First-principles data

Compound; Symmetry; Functional; Remark; ni(300 K) [cm^-3]; ni(600 K) [cm^-3]; ni(900 K) [cm^-3]
dysprosium antimonide (DySb); Fm-3m, #225; r2SCAN + spin-orbit coupling; The undoped crystal's own electrons and holes change the coefficient by 10 μV/K or more up to 10²¹ per cm³ at 300 K, up to 10²¹ at 600 K and up to 10²¹ at 900 K, and the second set's often at heavier doping and lower temperature too. Those values, of which some even have their sign reversed, hang on the overlap, and on giving electrons and holes the same relaxation time. r2SCAN can close a real gap. In the DFT code and without spin-orbit coupling, HSE06 gives these bands no gap; 4.8e+20; 5e+20; 5.3e+20